DFT results

r2SCAN predicts that C11H15N3O2 (C2/c) has a r2SCAN gap without SOC of 2.49 eV.
r2SCAN predicts that RbCaPSe4 (P2_1/m) has a r2SCAN gap without SOC of 1.95 eV.
r2SCAN gives LaYTe3 (Cmcm) a r2SCAN gap without SOC of 0.33 eV.
r2SCAN predicts that Li8HfO6 (R-3) has a r2SCAN gap without SOC of 6.04 eV.
r2SCAN gives RbPH (P1) a r2SCAN gap without SOC of 2.14 eV.
r2SCAN gives Li2CaHfSe4 (P2/m) a r2SCAN gap without SOC of 1.12 eV.
r2SCAN predicts that C26H30Cl2F2N4O2Pd (P-1) has a r2SCAN gap without SOC of 2.74 eV.
r2SCAN predicts that K3LiZn2H8 (P-3m1) has a r2SCAN gap without SOC of 4.51 eV.
r2SCAN predicts that NbSeSBr2 (P-1) has a r2SCAN gap without SOC of 1.58 eV.
r2SCAN predicts that K2InGaF6 (R-3) has a r2SCAN gap without SOC of 3.82 eV.
r2SCAN predicts that RbCuCdO2 (P2/c) has a r2SCAN gap without SOC of 1.81 eV.
r2SCAN gives Y2PdO4 (Pbca) a r2SCAN gap without SOC of 0.67 eV.